Formula & Space group & Theory & Result \\
\hline
B$_{2}$NP & Pmc2$_{1}$ & PET-OMAD-S (machine-learned potential) & cell volume 68.80 Å³; number of atoms in the cell 8; volume per atom 8.600 Å³ \\
ε-SnCu$_{3}$ & Pmmn & HISS & cell volume V 114.2 Å³; number of formula units Z 2 \\
Sr$_{4}$SiTeS & I2$_{1}$2$_{1}$2$_{1}$ & r2SCAN+rVV10 & cell volume 875.6 Å³; number of atoms in the cell 28 \\
Ga3O3(AsO4) & R3m & r2SCAN+rVV10 & cell volume (hexagonal axes) 377.8 Å³; number of atoms in the cell 33 \\
HgCs$_{3}$Cl$_{5}$ & Pnma & r2SCAN+rVV10 & volume of the conventional unit cell 1253 Å³; number of atoms in the cell 36 \\
Al$_{4}$GaAs$_{4}$Sb & I$\bar{4}$m2 & MS-PBEl & unit cell volume 491.9 Å³; number of formula units Z 2 \\
In2GaAlSb4 & R3m & PET-OMAD-S+D3(BJ) (machine-learned potential) & cell volume (hexagonal axes) 732.0 Å³; number of formula units Z 3 \\
Pd4Au4Ge & I4/mmm & HSE12s & unit cell volume 294.7 Å³; number of formula units Z 2 \\
gold & Fm$\bar{3}$m & DFT-PBE & unit cell volume (4 atoms) 71.78 Å³ \\
hexagonal GST-147 & P$\bar{3}$m1 & r2SCAN+rVV10 & unit cell volume (Z = 1) 380.0 Å³ \\
Zn$_{3}$CuHf$_{3}$ & Imm2 & DFT-r2SCAN & unit-cell volume (Z = 2) 240.4 Å³ \\
LiClF$_{2}$ & R$\bar{3}$m & DFT-PBEsol & volume of the unit cell (hexagonal axes) 161.7 Å³; number of atoms in the cell 12 \\
K$_{2}$IF & P4/mmm & DFT-PBEsol & unit-cell volume 138.2 Å³; number of atoms in the cell 4 \\
NbSr$_{2}$TlO$_{6}$ & P2$_{1}$/c & DFT-r2SCAN & volume of the conventional unit cell 279.8 Å³; number of formula units Z 2 \\
Ti$_{3}$HfN$_{4}$ & C2/m & PET-OMAD-S (machine-learned potential) & cell volume V 157.9 Å³; number of atoms in the cell 16 \\
CdAgRbTe$_{2}$ & Pnma & HSE06+D3 & unit cell volume 603.4 Å³; number of formula units Z 4 \\
Al4C2SSe & I-4 & DFT-PBEsol & cell volume V 252.6 Å³; number of formula units Z 2; volume per atom 15.78 Å³ \\
hcp Ru & P63/mmc & GFN1-xTB (tight binding) & cell volume 28.11 Å³; number of atoms in the cell 2 \\
silver aluminate & P6$_{3}$/mmc & PET-OMAD-S+D3(BJ) (machine-learned potential) & unit-cell volume 85.82 Å³; number of formula units Z 2 \\
Al4PAsSb2 & P-4m2 & r2SCAN-L & cell volume V 201.6 Å³; number of atoms in the cell 8 \\
Ca4InO5 & I4/m & r2SCAN+rVV10 & conventional cell volume (Z = 2) 277.8 Å³ \\
cadmium chloride & R$\bar{3}$m & DFT (LDA) & unit cell volume (hexagonal axes) 199.7 Å³; number of atoms in the cell 9 \\
tetrahedrite Cu$_{12}$Sb$_{4}$S$_{13}$ & - & r2SCAN+rVV10 & unit cell volume (58 atoms) 1076 Å³ \\
BiLaLi$_{2}$Se$_{2}$S$_{2}$ & P2/m & DFT-PBEsol & unit cell volume 183.1 Å³; number of atoms in the cell 8 \\
Ca$_{5}$Sb$_{3}$H & I4/mcm & DFT-HSE06 & conventional cell volume 997.2 Å³; number of atoms in the cell 36; volume per atom 27.70 Å³ \\
Cu$_{4}$Si & Im$\bar{3}$m & DFT-PBEsol & cell volume 145.4 Å³; number of formula units Z 2 \\
RhRuLaB$_{2}$ & F222 & DFT-r2SCAN & unit-cell volume 605.2 Å³; number of formula units Z 8 \\
ZnAg$_{3}$La$_{2}$ & Pmm2 & DFT-r2SCAN & volume of the conventional unit cell 145.3 Å³; number of formula units Z 1 \\
InSc$_{6}$LaN$_{8}$ & C2/m & rSCAN & volume of the unit cell (32 atoms) 401.5 Å³ \\
W$_{2}$S$_{3}$Te & C2/m & PET-OMAD-S+D3(BJ) (machine-learned potential) & cell volume 434.5 Å³; number of atoms in the cell 24; volume per atom 18.11 Å³ \\
Bi$_{2}$SrS$_{6}$ & P$\bar{3}$1m & DFT-PBEsol & unit cell volume (9 atoms) 245.5 Å³ \\
PtPd$_{2}$Co & P2/m & PET-OMat-S (machine-learned potential) & unit cell volume (Z = 1) 57.82 Å³; volume per atom 14.46 Å³ \\